BaAgPdF$_6$ [P1, No. 1]
functional: r2SCAN
Pugh's ductility index (B/G): 2.96
v$_l$: 3.78 km s⁻¹
shear sound velocity: 1.82 km s⁻¹
average sound velocity: 2.05 km s⁻¹
Debye temp.: 252 K
theoretical minimum κ$_L$: 0.70 W/mK

Hf3TiP4 [P3m1], at 2.5 GPa
functional: r²SCAN+SOC
DOS near E$_F$ (about ±0.2 eV): 0.275 states/eV per atom

Y$_2$AuGe [Amm2, No. 38]
functional: r2SCAN
Au–Ge nearest-neighbor distance: 2.82 Å
Y–Au nearest-neighbor distance: 3.01 Å

interface between Ti$_3$Rh$_5$ and AlN(000-1)
functional: r2SCAN
energy per unit interface area: 2.37 J/m²

ordered Mg$_{0.4}$Zn$_{0.6}$Se$_{0.2}$S$_{0.8}$ [I-4m2, No. 119], vacancy on the magnesium sublattice
functional: HSE06
remark: further charges may be stable
E(2+/0) - E$_{VBM}$: 0.64 eV
E$_{CBM}$ - E(2+/0): 2.89 eV
E(0/1-) - E$_{VBM}$: 1.26 eV
E$_{CBM}$ - E(0/1-): 2.26 eV
E(1-/2-) - E$_{VBM}$: 1.66 eV
E$_{CBM}$ - E(1-/2-): 1.86 eV

(110)-oriented IrCo$_2$Al surface [P4/mmm, No. 123], thickness t = 5.5 Å
functional: r²SCAN+rVV10
vacuum work function: 4.62 eV

empressite (AgTe)
functional: PBE
formation enthalpy: -0.04 eV per atom

LaYInAl [F-43m]
functional: r2SCAN
remark: metallic, and in good metals electrons carry most of the heat
Pugh's ductility index (B/G): 1.97
v$_l$: 4.12 km s⁻¹
shear sound velocity: 2.27 km s⁻¹
average sound velocity: 2.53 km s⁻¹
Debye temp.: 250 K
theoretical minimum κ$_L$: 0.53 W/mK

SiS (silicon monosulfide) [Imma, No. 74]
functional: HSE06+D3(BJ)
calculated band gap: 0.96 eV

RbKTeF$_6$ [P3, No. 143]
functional: r2SCAN
cell volume per atom: 16.8 A^3/atom

PdAuF$_6$ [P-1, No. 2]
functional: r2SCAN
Pugh's ductility index (B/G): 2.67
v$_l$: 2.88 km s⁻¹
shear sound velocity: 1.44 km s⁻¹
average sound velocity: 1.62 km s⁻¹
Debye temp.: 201 K
theoretical minimum κ$_L$: 0.56 W/mK

CsKSiTe$_2$Se [C2/m, No. 12]
functional: r²SCAN+rVV10
avg. Bader charge (Cs): 0.79 e
avg. Bader charge (K): 0.82 e
avg. Bader charge (Si): 1.38 e
avg. Bader charge (Te): -0.85 e
avg. Bader charge (Se): -1.29 e

AgGa(SeO$_3$)$_2$ [Pnma, No. 62]
functional: r²SCAN + SOC
energy separation of the spin-split valence bands: 0.00 meV
valence-band spin-splitting constant: 0.00 eV Å
CB spin splitting: 0.00 meV
conduction-band spin-splitting coefficient α: 0.00 eV Å

Ce$_2$Y$_3$PuS$_6$ [C2/m, No. 12]
functional: HSE06
calculated band gap: 0.00 eV

ordered In$_{0.8}$Al$_{0.2}$As [I-4m2, No. 119], cell parameters taken from In$_4$AlP$_5$
functional: HSE06
calculated minimum direct band gap: 1.398 eV

YIr$_4$Ga$_6$, slab cut parallel to the (001) plane, around 9 Å in thickness, indices relative to the ordered structure's axes, outermost Ga exchanged for Ge
functional: PBEsol
vacuum work function: 4.95 eV